Calculated properties

DFT-r2SCAN predicts that SmFe10Al2 in Immm has a shear modulus of 70 GPa and a Young's modulus of 176 GPa.

DFT-r2SCAN gives Fe3ZnSb8 in P2/m a states at Fermi level with spin-orbit coupling of 0.26 per eV per atom.

r²SCAN+rVV10 with HSE06 band edges gives trigonal BaMg2As2 (0001) with a tetragonal AgAlS2 (110) overlayer a valence offset (film less substrate) of -1.15 eV and a conduction offset (film less substrate) of 0.467 eV.

r²SCAN with HSE06 band edges predicts that Si_i in SrSi7N10 in Pc has a unpaired electrons (charge -4) of 0.00.

DFT-r2SCAN predicts that Fe8Co3Au in P4/mmm (remark: the magnetic order is undecided) has a largest atomic moment of 3.13 μB, a magnetisation of 0.00 T, a size of the spin polarisation at Fermi level of 0.00 % and a lead of parallel spins over the best other order of -1 meV per magnetic atom.

r²SCAN+rVV10 with HSE06 band edges gives α-Bi2Ti4O11 (201) with a cubic CeO2 (111) overlayer a valence offset (film less substrate) of 0.06 eV and a conduction offset (film less substrate) of -0.01 eV.

r²SCAN+D3(BJ) gives VP2 in C2/m (+1.6% uniaxial strain along [001]) a density of states within about 0.2 eV of the Fermi level of 0.153 states/eV per atom, an energy relative to the unstrained cell of 3.594 meV/atom and a uniaxial stress, positive in tension of 5.250 GPa.

DFT-PBEsol gives LaNiGe2Sn in I4mm a bulk modulus of 93 GPa.

r²SCAN+rVV10 gives glassy Si–B–O–N (27.4 at.% Si, 14.1 at.% B, 24 at.% O and 34.6 at.% N) (remark: a learned potential made the glass) a longitudinal speed of sound of 8.35 km/s and a transverse speed of sound of 4.87 km/s.

DFT-PBEsol gives ordered Ga0.75Al0.25As0.25Sb0.75 in Pmm2 (+1.2% (100) biaxial strain) an energy relative to the unstrained cell of 2.790 meV/atom and a mean in-plane stress, positive in tension of 1.254 GPa.

DFT-r2SCAN predicts that Sr3La(CN2)2F5 in Cm has a highest phonon frequency of 2129 cm-1, a highest longitudinal phonon frequency at gamma of 2127 cm-1, a mean phonon frequency of 382 cm-1, a Debye temperature of the mean phonon frequency of 732 K, a widest phonon gap of 720 cm-1 and a zero point energy of 71.0 meV/atom.

DFT-r2SCAN predicts that LiTcF5 in C2/c has a field gradient Vzz (Li) of -0.088 ×10²¹ V/m², a field gradient's asymmetry (Li) of 0.02, a quadrupole coupling size (Li) of 0.085 MHz, a highest NQR line (Li) of 0.043 MHz, a field gradient Vzz (Tc) of 15.5 ×10²¹ V/m² and a field gradient's asymmetry (Tc) of 0.05.

DFT-PBEsol predicts that InP in P63/mmc has a density of states within about 0.2 eV of the Fermi level of 0.348 states/eV per atom and a mean Fermi velocity of 6.801 10⁵ m/s.

DFT-r2SCAN predicts that AgRhF5 in C2/c has an elastic constant (C11) of 70.9 GPa, an elastic constant (C12) of 4.7 GPa, an elastic constant (C13) of 48.5 GPa, an elastic constant (C22) of 63.2 GPa, an elastic constant (C23) of -7.9 GPa and an elastic constant (C33) of 104 GPa.

DFT-r2SCAN gives Hf2Ir5Pt in Pbam a nearest neighbours (Hf–Ir) of 2.76 Å, a nearest neighbours (Ir–Ir) of 2.77 Å and a nearest neighbours (Ir–Pt) of 2.79 Å.

r²SCAN with HSE06 band edges gives Al vacancy in Al3O3N in R-3m (site 3a at 0 0 0, in the growth that favours it most) (remark: further charges may be stable) a formation energy with Fermi level at valence band top (charge -2) of 9.29 eV and a formation energy with Fermi level at valence band top (charge -3) of 11.65 eV.

r²SCAN+rVV10 gives K2MnNp2Se6 in C2/m a mean Bader basin volume (K) of 22.2 Å³, a mean Bader basin volume (Mn) of 13.3 Å³, a mean Bader basin volume (Np) of 20.2 Å³ and a mean Bader basin volume (Se) of 37.5 Å³.

DFT-r2SCAN predicts that Hf2V3Ge4 in P21/c has a field gradient Vzz (Hf) of 4.90 ×10²¹ V/m², a field gradient's asymmetry (Hf) of 0.78, a quadrupole coupling size (Hf) of 399 MHz and a highest NQR line (Hf) of 80.0 MHz.

DFT-HSE06 gives the Ba 3d5/2 level in Ba2WO5 in Pnma a binding energy from the valence band top of 773.29 eV.

r²SCAN+rVV10 with HSE06 band edges gives Nb on Hf's site in 1T-HfSe2 in P-3m1 (in the growth that favours it most) a formation energy with Fermi level at valence band top (charge +1) of 0.19 eV, a formation energy with Fermi level at valence band top (charge 0) of 0.69 eV and a formation energy with Fermi level at valence band top (charge -1) of 1.51 eV.

TM predicts that PdCd in P4/mmm has a density of states within about 0.2 eV of the Fermi level of 0.247 states/eV per atom and a mean Fermi velocity of 10.97 10⁵ m/s.

PET-OMat-S (machine-learned potential) predicts that In4N3P in Pm has a lowest optical phonon at the zone centre (negative if imaginary) of 62.36 cm⁻¹.

r²SCAN with HSE06 band edges gives Pt_Zn in Sr3ZnPtO6 in R-3c a zero phonon line (hole capture at charge -1) of 3.31 eV, a relaxation energy (hole capture at charge -1) of 1.39 eV, a mean phonon energy (hole capture at charge -1) of 52 meV, a lower bound on the Huang Rhys factor (hole capture at charge -1) of 26.8, a classical barrier to nonradiative capture (hole capture at charge -1) of 0.66 eV and an emission peak if radiative (hole capture at charge -1) of 1.92 eV.

r²SCAN+rVV10 predicts that Pb5PoS4 in Immm has a formation energy of -0.55 eV/atom.